Ba2Zn4Al2SiGe in Amm2, No. 38 was studied in PBEsol, where its cell volume V equals 419.6 Å³ and its number of formula units Z equals 2. Within PBEsol, La4Cu2LiZnSi4 in Imm2 is found to have a cell volume V (Z = 2) of 511.0 Å³. GeSeS in I212121, No. 24 was studied in PET-OMat-S (machine-learned potential), where its cell volume V (12 atoms) equals 333.1 Å³ and its volume per atom equals 27.75 Å³. Cd3Zn3SSe5 in P3m1 was studied in PBEsol, where its cell volume V equals 296.1 Å³ and its number of atoms in the cell equals 12. Mg5Ag3 in I4/mcm was studied in r²SCAN, where its cell volume V equals 618.9 Å³ and its number of formula units Z equals 4. Within r²SCAN, LaMg3N3 in P63/mmc, No. 194 is found to have a cell volume V (Z = 2) of 200.3 Å³. Within r²SCAN, Sr2YBiSe5 in C2, No. 5 is found to have a cell volume V of 1660 Å³, a number of formula units Z of 6 and a volume per atom of 30.74 Å³. Within HSE06+D3, W3MoS8 in P-6m2, No. 187 is found to have a cell volume V of 200.8 Å³, a number of atoms in the cell of 12 and a volume per atom of 16.73 Å³. BaAg2GeSe4 in I-42m, No. 121 was studied in mBEEF, where its cell volume V (Z = 2) equals 441.2 Å³. Within PET-MAD-S 1.6 (machine-learned potential), AlInGa6As2Sb6 in Cm is found to have a cell volume V of 902.3 Å³ and a number of atoms in the cell of 32. Within PBEsol, ZrNi5As in P4/mmm, No. 123 is found to have a cell volume V (Z = 1) of 90.24 Å³. Within r²SCAN, La2Y3Pt4 in P21/c is found to have a cell volume V of 442.1 Å³ and a number of formula units Z of 2. Within r²SCAN, ScHfC2 in R-3m, No. 166 is found to have a cell volume V (hexagonal axes, 12 atoms) of 151.7 Å³. MgZnO2 in P-6m2, No. 187 was studied in PBEsol+D3(BJ), where its cell volume V equals 43.89 Å³ and its number of atoms in the cell equals 4. Ba5In4Te4S7 in Imm2, No. 44 was studied in MS2, where its cell volume V equals 1277 Å³ and its number of atoms in the cell equals 40. Within PBE, TaIrSi2 in Pmn21, No. 31 is found to have a cell volume V (8 atoms) of 116.0 Å³. Within r2SCAN+SOC, TaTiWMo5 in I4mm, No. 107 is found to have a cell volume V (16 atoms) of 254.0 Å³. Within r²SCAN, DyNi2B2C in I4/mmm, No. 139 is found to have a cell volume V (12 atoms) of 128.3 Å³ and a volume per atom of 10.69 Å³. Within MACE-MPA-0 (machine-learned potential), CdHgZnTe3 in Cm, No. 8 is found to have a cell volume V (Z = 2) of 412.2 Å³. Within r2SCAN+rVV10, La4N2S3 in C2/m, No. 12 is found to have a cell volume V of 448.0 Å³ and a number of atoms in the cell of 18. Within rVV10, Zn2SSe in P3m1 is found to have a cell volume V (4 atoms) of 87.28 Å³ and a volume per atom of 21.82 Å³. Within r2SCAN+rVV10, K3CeTb2S6 in C2/m, No. 12 is found to have a cell volume V of 634.1 Å³ and a number of atoms in the cell of 24. Within RPBE, AlB2-type MnB2 is found to have a cell volume V (3 atoms) of 23.58 Å³ and a volume per atom of 7.860 Å³. Within r²SCAN, Rb2AuBi in Cmcm, No. 63 is found to have a cell volume V (16 atoms) of 636.5 Å³.